{"formula": "Bi2CaGaO6", "sg": "R3", "xc": "r2SCAN", "mean Bader charge (Ca) [e]": 1.57, "mean Bader charge (Bi) [e]": 2.01, "mean Bader charge (Ga) [e]": 1.98, "mean Bader charge (O) [e]": -1.26}
{"formula": "Ba3IrN3", "sg": "P63/m", "xc": "r2SCAN", "largest atomic moment [μB]": 0.18, "magnetisation [T]": 0.00, "size of the spin polarisation at Fermi level [%]": 0.00, "lead of parallel spins over the best other order [meV per magnetic atom]": -21}